{"formula": "LaScO3/KNbO3 heterojunction grown on LaScO3(001)", "xc": "a dielectric-dependent hybrid+SOC", "valence band offset ΔEv (positive if lower in the second layer) [eV]": -0.278, "calculated band gap Eg of the first layer [eV]": 6.17, "calculated band gap Eg of the second layer [eV]": 2.79}
{"formula": "trigonal SrCaLaFe3O9", "sg": "P3m1, #156", "xc": "r2SCAN", "theoretical density [g cm⁻³]": 5.705, "mean distance to the closest neighbouring atom [Å]": 2.063, "unit-cell parameter a [Å]": 5.414, "lattice parameter c [Å]": 6.628, "avg. distance from Sr to its 12 NNs [Å]": 2.723, "avg. distance from Ca to its 12 NNs [Å]": 2.706}
{"formula": "orthorhombic lithium gold arsenide Li2AuAs", "sg": "Cmcm, #63", "xc": "r2SCAN", "ΔHf [eV per atom]": -0.64}
{"formula": "Na(110) on HfO2(100) (polar orthorhombic hafnia structure)", "xc": "r2SCAN+rVV10", "interface distance d_int [Å]": 1.47}